Q: What does r2SCAN+rVV10 with HSE06 band edges give for a V_S center in BaSrTiS4 (space group P21/m, No. 11) (reduced coordinates (0.92, 0.25, 0.64), position 2e) (remark: further charges may be stable)?
A: The ZPL (h⁺ capture at q = +1) is 2.30 eV, the relaxation energy E_rel (hole capture, initial charge +1) is 0.47 eV, the average phonon energy for hole capture in charge state +1 is 38 meV, the lower bound to the Huang-Rhys S factor for hole capture at a centre in charge state +1 is 12.5, the classical barrier for nonradiative hole capture in charge state +1 is 1.76 eV and the PL band maximum ħω_max for radiative capture of a VBM hole in charge state +1 is 1.82 eV.

Task: estimate the r2SCAN with HSE06 band edges result for a V_O center in Sb3O4F (space group P21/c, No. 14) (reduced coordinates (0.38, 0.17, 0.53), position 4e) (remark: further charges may be stable).
Answer: zero-phonon line (ZPL) for electron capture at q = +2 2.19 eV, relaxation energy E_rel (electron capture, initial charge +2) 1.47 eV, mean phonon energy of the q → q − 1 electron-capture transition with q = +2 22 meV, Huang–Rhys factor S (lower bound, electron capture, q = +2) 65.2, classical CC-diagram barrier to nonradiative electron trapping by a defect of charge +2 0.09 eV and free-to-bound emission peak (radiative electron capture, initial q = +2) 0.72 eV